Formula, Symmetry, Theory, r2SCAN superconducting critical temperature from the anisotropic Eliashberg equations with any spin–orbit coupling (SOC) correction applied [K]
Ti3SiC2, P63/mmc, anisotropic Eliashberg theory in r2SCAN, 0.7
orthorhombic Ag3Li13, "Amm2, orthorhombic", anisotropic Eliashberg theory in r2SCAN, 0.4